MoPd3 [P63/mmc, no. 194]
functional: DFT (LDA)
unit cell volume (8 atoms): 114.2 Å³

NaAuSe [P63/mmc, no. 194]
functional: r2SCAN+D3(BJ)
volume of the conventional unit cell: 131.9 Å³
number of atoms in the cell: 6
volume per atom: 21.99 Å³

Ba2FeSe [P21/m, no. 11]
functional: DFT (r2SCAN)
volume of the unit cell: 291.0 Å³
number of atoms in the cell: 8

Mg2Si2PSb2As [C2, no. 5]
functional: DFT-PBEsol
unit cell volume: 408.8 Å³
number of formula units Z: 2

SiSSe [P21/c, no. 14]
functional: PET-OMAD-S+D3(BJ) (machine-learned potential)
volume of the unit cell: 271.0 Å³
number of formula units Z: 4
volume per atom: 22.59 Å³

Sn2(PO4)2(SO4) [Cc, no. 9]
functional: r2SCANh
conventional cell volume (Z = 4): 942.5 Å³

NbTiN2 [P-6m2]
functional: PET-OMAD-S (machine-learned potential)
unit cell volume: 39.47 Å³
number of formula units Z: 1

SrBa3S4 [P4/mmm, no. 123]
functional: SCAN
cell volume V: 253.8 Å³
number of atoms in the cell: 8